DFT results

We ran r²SCAN on ScSrLiF$_{6}$ (space group P321) and found that its crystallographic density D$_{x}$ is 3.34 g/cm³, its energy relative to competing phases is 61 meV atom⁻¹ and its E$_{coh}$ per atom is 5.38 eV atom⁻¹. When PdSeS (space group P2$_{1}$) (gap: HSE06, wavelength: 2000, thickness: 500) is calculated with r2SCAN+rVV10 with independent particles and HSE06's gap, the independent-particle electronic dielectric constant is 11.09. We ran r2SCAN+rVV10, averaged at 300 K on Mn$_{2}$KSbSe (space group C2/m) and found that its avg. m$_{h}$* is 0.70 m_e. We ran r2SCAN with the coupling to phonons on Th2ReTc2Al (space group Cmcm) and found that its Sommerfeld constant γ from r2SCAN is 22.39 mJ/(mol K²). When Heusler ZrPd2Al (space group Fm-3m) is calculated with PET-OMAD-S (machine-learned potential), the cell volume per atom is 16.3 Å3/atom. We ran HSE06 on NbSm$_{6}$Na$_{9}$O$_{16}$ (space group P2) (remark: 4f levels left out) and found that its calculated energy gap is 4.63 eV. When ReMo$_{2}$Ta$_{5}$ (space group P4/mmm) is calculated with GGA-PBE, the crystallographic density D$_{x}$ is 15.60 g/cm³, the energy relative to competing phases is -15 meV atom⁻¹, the E$_{coh}$ per atom is 7.86 eV atom⁻¹ and the N(E$_{F}$) is 0.73 per eV per atom. We ran GGA-PBEsol on K4BeP2 (space group R-3m) and found that its softest optical mode frequency at q = 0 (negative if unstable) is 54.44 cm-1, its orientation-averaged phonon thermal conductivity at 300 K is 1.320 W/mK, its lattice thermal conductivity perpendicular to the c axis at 300 K is 1.360 W/mK, its phonon thermal conductivity along the c-axis at 300 K is 1.241 W/mK and its isotopically pure lattice thermal conductivity κ$_{pure}$ at 300 K, averaged over x, y and z is 1.323 W/mK. We ran r²SCAN on MnMoN2 (space group R3m) and found that its crystallographic density D$_{x}$ is 7.42 g/cm³, its energy relative to competing phases is -53 meV atom⁻¹ and its E$_{coh}$ per atom is 5.25 eV atom⁻¹. When CdMg$_{2}$Sb$_{2}$ (space group Cm) is calculated with r2SCAN+rVV10, the heat of formation is -0.31 eV atom⁻¹. When SiH2(NMe2)2, 200 °C is calculated with PBE-D3, the E$_{TS}$ on oxide is 0.08 eV, the energy change for the reaction on oxide is -0.59 eV, the log10 selectivity towards oxide is 5.43 and the log₁₀ of the exposure needed for conformal coating of the hole (Pa·s) is 3.86. When a freestanding sheet of ZrTaS$_{4}$ (space group P2/m) (thickness of 4 layers) is calculated with GGA-PBEsol, the density of states within about 0.2 eV of the Fermi energy is 0.365 states/eV per atom. When a sheet of InGaS2 (space group P63mc) (1 layer) is calculated with PBE+D3(BJ), the cleavage energy E$_{cl}$ is 0.29 J m-2. When AlRu$_{2}$Si (space group P4/mmm) (superlattice with 2/2 periodicity) is calculated with GGA-PBEsol, the heat of formation is -0.72 eV atom⁻¹. When cubic BN, doped with 10^18.95 cm⁻³ Be, grown at 1700 °C with anion share 1 is calculated with r2SCAN, the log10 hole carrier concentration (cm-3) is 18.27, the acceptor level measured from the valence-band edge is 0.174 eV, the solid solubility as log10(atoms/cm³) is 19.79 and the chemical-potential supersaturation is -0.662 eV. We ran GW (G0W0@LDA) on TlCl (space group Fm-3m) and found that its calculated minimum direct band gap is 3.951 eV. Experiment gives TlCl (CsCl structure, Pm-3m) a smallest direct gap of 3.41 eV (4.2 K, X6+ to X6-). We ran r²SCAN on RhPtF$_{8}$ (space group C2) and found that its cell volume per atom is 12.7 Å3/atom. When Ruddlesden-Popper TiSr$_{2}$O$_{4}$ (space group I4/mmm) (4 GPa) is calculated with GGA-PBE, the calculated minimum direct band gap is 2.184 eV. We ran PET-OMat-S+D3(BJ) (machine-learned potential) on a sheet of YInTe2Cl2 (space group Pc) (1 layer) and found that its heat of formation is -1.29 eV atom⁻¹. We ran r²SCAN on CoMnNb (space group Cmcm) (remark: the magnetic order is undecided) and found that its magnetic moment is 0.25 μB per atom. We ran G0W0 with spin-orbit coupling on Hg2P2O7·2H2O (space group P-1) and found that its calculated energy gap is 4.61 eV. When VRbBr$_{3}$ (space group P6$_{3}$/mmc) is calculated with r2SCAN+U, the calculated smallest direct gap is 3.17 eV. When MnNH$_{3}$Se (space group P2$_{1}$/m) is calculated with r2SCAN+rVV10, the max. atomic moment is 3.91 μ_B, the J$_{s}$ is 0.00 T and the magnetic energy difference ΔE = E$_{other}$ − E$_{FM}$ (lowest-energy other order) is -191 meV per magnetic atom. When Fr2Ac3SbPo4 (space group R-3m) is calculated with r2SCAN+rVV10, the heat of formation is -1.49 eV atom⁻¹. When Na2ReP2 (space group Ibam) is calculated with r2SCAN+rVV10, the cell volume per atom is 21.6 Å3/atom. When HfCu$_{2}$Cs$_{2}$Se$_{4}$ (space group C222) is calculated with r2SCAN+rVV10, the cell volume per atom is 27.9 Å3/atom. When In$_{2}$Hg$_{2}$K (space group I4/mmm) is calculated with r²SCAN, the cell volume per atom is 28.9 Å3/atom. When Ni$_{6}$SiTe$_{2}$ (space group I4mm) is calculated with r²SCAN, the cell volume per atom is 14.1 Å3/atom. We ran PET-OMAD-S (machine-learned potential) on BaAuSF (space group P4/nmm) (remark: without LO-TO splitting) and found that its highest phonon wavenumber at q = 0 (without LO–TO splitting) is 273 cm-1. We ran r²SCAN on ZnPtAs (space group F-43m) and found that its heat of formation is -0.37 eV atom⁻¹. When Ag$_{2}$Sc (space group I4/mmm) is calculated with r2SCAN with the coupling to phonons, the Sommerfeld constant γ from r2SCAN is 2.91 mJ/(mol K²). When ScInN2 (space group P-4m2) (+0.5% biaxial strain in the (001) plane) is calculated with optB88-vdW, the electron effective mass is 0.27 m_e.